| Crystal | Symmetry | Functional | Result |
|---|---|---|---|
| Sc2FeAl3 | No. 194 | r2SCAN | resistivity times mean free path along worst axis 29.4 ×10⁻¹⁶ Ω m² |
| Nb2MnFe3 | No. 194 | r²SCAN+DMFT at 600 K with a fixed double counting | daylight transmittance of a metal's 10 nm film by DMFT 12 %; paramagnet's gap in DMFT's optics 0.0 eV; weight of the conductivity under 0.5 eV by DMFT, as a share of the bands' 93 %; absorption coefficient at 5000 nm by DMFT 32.0 per μm; reflectance at 5000 nm by DMFT 86 %; solar absorptance of a flat surface by DMFT 31.9 % |
| Mg2NiPd | No. 123 | r2SCAN | states at the Fermi level per eV per atom of its element (Ni 3d) 0.34; states at the Fermi level per eV per atom of its element (Pd 4d) 0.18 |
| Ir3S4 | No. 12 | r2SCAN | states at the Fermi level 0.16 per eV per atom |